DFT results

Hf(SeO3)2 (P2_1/c) by DFT (r2SCAN) => low-frequency dielectric constant 12.2
Mn(H2SO4)2(HSO4)2 (P2_1/c) by r2SCAN+U+rVV10 and HSE06 => low-frequency dielectric constant 5.2
TeSe2 (P2_1) by r2SCAN and r2SCAN+rVV10 => low-frequency dielectric constant 16.2
Sr2MnGe2O7 (P-42_1m) by r2SCAN+U and HSE06 => low-frequency dielectric constant 9.8
K3P (P63/mmc) by r2SCAN and r2SCAN+rVV10 => low-frequency dielectric constant 11.8
ScAlSe2O6F2 (Pm) by DFT (PBEsol) => low-frequency dielectric constant 13.7
SrCaAuBi (F-43m) by r2SCAN and r2SCAN+rVV10 => low-frequency dielectric constant 40.1
YMoB4 (Pbam) by DFT (r2SCAN) => low-frequency dielectric constant 35.9